Simulation summary

DFT (r2SCAN) predicts that BiAlRuO6 (P42nm, No. 102) has an isochoric heat capacity CV at T = 50 K of 17.1 J/(mol K), an isochoric heat capacity CV at T = 100 K of 55.8 J/(mol K), an isochoric heat capacity CV at T = 200 K of 125.1 J/(mol K), an isochoric heat capacity CV at T = 298 K of 164.7 J/(mol K), an isochoric heat capacity CV at T = 600 K of 206.1 J/(mol K) and an isochoric heat capacity CV at T = 1000 K of 217.8 J/(mol K).
DFT (r2SCAN) predicts that UOs3B2 (P6/mmm, No. 191) has a distance to the convex hull of 0.0 meV/atom, a cohesive energy (E_coh) of 7.44 eV/atom, a DOS at EF of 0.40 per eV per atom, a bare electronic specific heat coefficient γ of 5.64 mJ/(mol K²), a mass density of 17.45 g cm⁻³ and a SOC-corrected formation energy of -0.421 eV/atom.
DFT (r2SCAN) gives K3ReO2(CN)4 (P-1, No. 2) a phonon entropy at 50 K of 50 J/(mol K), a phonon entropy at 100 K of 134 J/(mol K), a phonon entropy at 200 K of 272 J/(mol K), a phonon entropy at 298 K of 372 J/(mol K), a phonon entropy at 600 K of 574 J/(mol K) and a phonon entropy at 1000 K of 736 J/(mol K).
a learned potential, harmonic, at constant volume, without any electrons' part, on a structure that the potential relaxed and DFT didn't gives LaMg11Zn (C2/m, No. 12) (element: La) a lattice specific heat Cv at 298 K (harmonic phonons, ML potential) of 306 J/(mol K).
PBEsol+DMFT predicts that Hf4Zr2TiCrN4 (Imm2, No. 44) has an electronic heat capacity coefficient of 33.62 mJ/(mol K²).
DFT (r2SCAN) predicts that TiV2Al (P4/mmm, No. 123) has a distance to the convex hull of 90 meV/atom, a cohesive energy (E_coh) of 4.60 eV/atom, a DOS at EF of 0.73 per eV per atom, a bare electronic specific heat coefficient γ of 6.92 mJ/(mol K²) and a mass density of 4.85 g cm⁻³.
PBEsol+DMFT gives BaSrVO4 (Cmcm, No. 63) an electronic heat capacity coefficient of 37.212 mJ/(mol K²).
DFT (r2SCAN) predicts that Ta4Sn (C2/m) has a distance to the convex hull of 127 meV/atom, a cohesive energy (E_coh) of 6.98 eV/atom, a DOS at EF of 0.83 per eV per atom, a bare electronic specific heat coefficient γ of 9.75 mJ/(mol K²), a mass density of 14.95 g cm⁻³ and a SOC-corrected formation energy of 0.031 eV/atom.
DFT (r2SCAN) predicts that Ta3O8 (Pmma, No. 51) has a distance to the convex hull of 91 meV/atom, a cohesive energy (E_coh) of 7.10 eV/atom, a DOS at EF of 0.24 per eV per atom, a bare electronic specific heat coefficient γ of 6.2 mJ/(mol K²), a mass density of 7.54 g cm⁻³ and a SOC-corrected formation energy of -2.856 eV/atom.
DFT (r2SCAN) gives YSc3Mg4 (P4/mmm, No. 123) a distance to the convex hull of 12 meV/atom, a cohesive energy (E_coh) of 2.93 eV/atom, a DOS at EF of 0.94 per eV per atom, a bare electronic specific heat coefficient γ of 17.68 mJ/(mol K²) and a mass density of 2.73 g cm⁻³.
DFT (r2SCAN) predicts that Ti3TcRh2 (P4/mmm) has a distance to the convex hull of 5 meV/atom, a cohesive energy (E_coh) of 6.00 eV/atom, a DOS at EF of 0.59 per eV per atom, a bare electronic specific heat coefficient γ of 8.40 mJ/(mol K²) and a mass density of 8.41 g cm⁻³.
DFT (r2SCAN) gives EuMgH4 (Cmc21, No. 36) a phonon entropy at 50 K of 12.0 J/(mol K), a phonon entropy at 100 K of 30.0 J/(mol K), a phonon entropy at 200 K of 60.6 J/(mol K), a phonon entropy at 298 K of 85.8 J/(mol K), a phonon entropy at 600 K of 153.6 J/(mol K) and a phonon entropy at 1000 K of 217.8 J/(mol K).
DFT (r2SCAN) predicts that MgRhPdCu (F-43m, No. 216) has a distance to the convex hull of 91 meV/atom, a cohesive energy (E_coh) of 4.07 eV/atom, a DOS at EF of 0.80 per eV per atom, a bare electronic specific heat coefficient γ of 7.56 mJ/(mol K²) and a mass density of 8.86 g cm⁻³.
DFT (r2SCAN) predicts that La3Fe2B2N3 (I4/mmm, No. 139) has a distance to the convex hull of 67 meV/atom, a cohesive energy (E_coh) of 5.80 eV/atom, a DOS at EF of 0.27 per eV per atom, a bare electronic specific heat coefficient γ of 6.2 mJ/(mol K²) and a mass density of 6.82 g cm⁻³.
DFT (r2SCAN) predicts that SrMgZnSn2 (P4/nmm, No. 129) has a distance to the convex hull of 0.0 meV/atom, a cohesive energy (E_coh) of 2.78 eV/atom, a DOS at EF of 0.24 per eV per atom, a bare electronic specific heat coefficient γ of 2.80 mJ/(mol K²), a mass density of 5.29 g cm⁻³ and a SOC-corrected formation energy of -0.479 eV/atom.
PBEsol+DMFT predicts that ZrNb4Mn5 (P4/mmm, No. 123) has an electronic heat capacity coefficient of 16.42 mJ/(mol K²).